First-principles data

- AlV2C MAX phase in P63/mmc, (10-11)-oriented surface, top layer C, then Al and, on the other side, top layer Al, then V: r²SCAN mean surface energy 2.74 J/m², mean tensile surface stress averaged over directions 1.3 N/m
- ErPtBi in F-43m, (111) surface, ending in Bi over Pt and, on the other side, ending in Er over Pt: r²SCAN mean surface energy 1.35 J/m², mean tensile surface stress averaged over directions 1.2 N/m
- BaSrMnWO6 in F-43m, (111) surface, ending in half a plane of Mn over BaO3 and, on the other side, ending in half a plane of Mn over SrO3: r2SCAN+U mean surface energy 1.06 J/m², filled surface states above valence top 0.14 eV, empty surface states below conduction bottom 0.81 eV, mean tensile surface stress averaged over directions 0.0 N/m
- Sr2Ir5B4 in Fmmm, (111) surface, ending in Ir over Sr and, on the other side, ending in Sr over B: r²SCAN mean surface energy 1.92 J/m², mean tensile surface stress averaged over directions 1.8 N/m
- Ba8HfTi7O24 in I4mm, (100) surface, ending in HfTi7O16 over Ba8O8 and, on the other side, ending in Ba8O8 over HfTi7O16: r²SCAN mean surface energy 1.13 J/m², filled surface states above valence top 0.88 eV, mean tensile surface stress averaged over directions 1.9 N/m
- Yb8Si11 in Imm2, (013)-oriented surface, top layer Yb, then Yb and Si and, on the other side, top layer Si, then Yb and Si: r²SCAN mean surface energy 1.24 J/m², mean tensile surface stress averaged over directions 0.4 N/m
- Ga2InSb3 in Cc, (021)-oriented surface, top layer In, then Sb and, on the other side, top layer Sb, then Ga: r2SCAN+rVV10 mean surface energy 0.71 J/m², mean tensile surface stress averaged over directions 0.4 N/m
- GeSb4Te4 in P-3m1, (0001)-oriented surface, top layer Sb, then Sb and, on the other side, top layer Te, then Sb: r2SCAN+rVV10 mean surface energy 0.20 J/m², mean tensile surface stress averaged over directions 0.7 N/m
- Al8Ge in I4/mmm, (110) surface, ending in 3 Al over 3 Al and, on the other side, ending in Al2Ge over 3 Al: r²SCAN mean surface energy 0.91 J/m², mean tensile surface stress averaged over directions 2.1 N/m
- Al13La16 in P-62m, (10-11)-oriented surface, top layer LaAl, then La and, on the other side, top layer La, then Al: r²SCAN mean surface energy 1.02 J/m², mean tensile surface stress averaged over directions 0.7 N/m
- La5Si3O in I4/mcm, (101)-oriented surface, top layer La, then La and Si and, on the other side, top layer La, then Si: r²SCAN mean surface energy 0.95 J/m², mean tensile surface stress averaged over directions 0.4 N/m
- TaInBiO6 in P42nm, (001)-oriented surface, top layer BiO2, then TaO2 and, on the other side, top layer In, then 2 O: r²SCAN mean surface energy 0.70 J/m², mean tensile surface stress averaged over directions 0.8 N/m